When barium aluminum oxide (Ba5Al6O14) in Cmc21, No. 36 is calculated with r2SCAN, the magnetic moment is 0.00 μB per formula unit. We ran r2SCAN on the Hf-Fe-Al compound Hf2FeAl3 in Pmna, No. 53 and found that its net moment is 0.00 μB/formula unit. When AsSeI in C2/m, No. 12 is calculated with r2SCAN, the net moment per formula unit is 0.00 μB. We ran r2SCAN on Ta2ON2 in I4/mmm, No. 139 and found that its total magnetic moment per formula unit is 0.00 μ_B. When CsH in P63/mmc is calculated with r2SCAN+rVV10, the magnetic moment per formula unit is 0.00 μB. When lanthanum chromium iron boride (La2CrFeB8) in Amm2, No. 38 is calculated with PBEsol (remark: another spin order may be lower), the net magnetic moment is 1.82 μB/formula unit. We ran LDA on VO in I4/mmm and found that its magnetic moment per formula unit is 0.00 μB. When neodymium ruthenium oxide (Nd3RuO7) in Amm2, No. 38 is calculated with r2SCAN (remark: 4f moments left out), the net moment per formula unit is 0.00 μB. We ran optB86b-vdW on barium iridium platinum oxide (BaIrPtO6) in P312, No. 149 (remark: other calculations of this phase find no net moment) and found that its net moment per formula unit is 2.65 μB. When Ga2TeS2 in I41md, No. 109 is calculated with HSE06+D3, the total spin moment is 0.00 μB per formula unit. When CaHfRuO6 in P-31c is calculated with r2SCAN, the total magnetic moment is 2.00 μB/formula unit. We ran r2SCAN+rVV10 on Sr3LaO4 in P4/mmm and found that its total spin moment per formula unit is 0.00 μB. When lanthanum manganese iridium germanide (LaMnIrGe2) in I-4m2, No. 119 is calculated with r2SCAN, the net moment per formula unit is 0.00 μB. When Mo2TeI2 in Cmcm, No. 63 is calculated with optB86b-vdW, the total spin moment per formula unit is 0.00 μB. When vanadium boride (VB4) in Pnnm, No. 58 is calculated with r2SCAN, the total magnetic moment per formula unit is 0.00 μB. We ran HISS on Zn2Mn6CN in Fm-3m, No. 225 (remark: another spin order may be lower) and found that its net magnetic moment is 23.06 μB per formula unit. When MoZn2O4F2 in C2, No. 5 is calculated with r2SCAN+rVV10, the magnetic moment per formula unit is 0.00 μB. When the La-Cu-Au compound La2CuAu2 in Immm, No. 71 is calculated with r2SCAN, the magnetic moment is 0.00 μB/formula unit. We ran r2SCAN on Mn7Ge2Sb16 in R-3, No. 148 and found that its total magnetic moment is 23.0 μB per formula unit. When Ga4Si3P3N13 in P-43n is calculated with PBEsol, the magnetic moment is 0.00 μB per formula unit. When sodium lithium chromium selenide (NaLiCr2Se4) in Imma, No. 74 is calculated with r2SCAN, the magnetic moment per formula unit is 6.0 μB. We ran r2SCAN+U on Fe5O4H4F6 in P-1, No. 2 and found that its net moment per formula unit is 12.00 μB. When SrCaAu2Ge2 in P-6m2 is calculated with r2SCAN, the total magnetic moment per formula unit is 0.00 μB. We ran r2SCAN+D3(BJ)+SOC on V2HfSSe5 in P3m1, No. 156 (remark: another spin order may be lower) and found that its magnetic moment is 2.15 μB/formula unit. We ran sX-LDA on barium iron copper oxide (Ba4FeCuO6) in C2/m, No. 12 (remark: doubtful; another spin order may be lower) and found that its total magnetic moment per formula unit is 3.07 μB. We ran r2SCAN on Sn2C in P3m1 (remark: the magnetic order is undecided) and found that its magnetic moment per formula unit is 0.07 μB. We ran r2SCAN on TaNbS in P4/nmm and found that its total spin moment is 0.00 μB per formula unit. We ran r2SCAN on lanthanum osmium iodide (La2Os2I) in P63/mmc, No. 194 and found that its magnetic moment is 0.00 μB per formula unit. We ran r2SCAN on barium cobalt phosphide (BaCoP) in P21/c, No. 14 and found that its magnetic moment is 0.00 μB/formula unit. We ran r2SCAN+U on magnesium nickel iridium oxide (Mg2NiIrO6) in R3, No. 146 and found that its magnetic moment is 1.0 μB/formula unit. We ran PBEsol on lithium dysprosium selenide (LiDySe2) in R-3m, No. 166 (remark: other calculations of this phase find no net moment) and found that its total spin moment is 5.00 μB per formula unit. We ran r2SCAN on silver gold phosphide (Ag3AuP6) in P-1, No. 2 and found that its net magnetic moment is 0.00 μB per formula unit.